First-principles data

Crystal  Symmetry  Functional  Result
rutile-type TaO<sub>2</sub>  -  PBEsol  unit-cell volume (Z = 2) 70.06 Å³
GaInN<sub>2</sub>  P3m1  vdW-DF-C09  conventional cell volume 55.03 Å³; number of formula units Z 1
InFe  P4/mmm  MACE-MPA-0 (machine-learned potential)  unit cell volume (2 atoms) 33.04 Å³
ZrSi<sub>3</sub>O<sub>8</sub>  Cmmm  SevenNet-l3i5+D3(BJ) (machine-learned potential)  unit cell volume 219.9 Å³; number of atoms in the cell 24
In<sub>2</sub>NP  P3m1  MACE-MPA-0+D3(BJ) (machine-learned potential)  cell volume (4 atoms) 80.12 Å³; volume per atom 20.03 Å³
Hf3Co3GeSi2  P-6  PBEsol  conventional cell volume 127.8 Å³; number of formula units Z 1
perovskite-type TaRbO<sub>3</sub>  -  r2SCAN+rVV10  unit-cell volume (5 atoms) 65.20 Å³
GaVO4  I-4  r2SCAN  unit-cell volume 232.6 Å³; number of formula units Z 2; volume per atom 19.38 Å³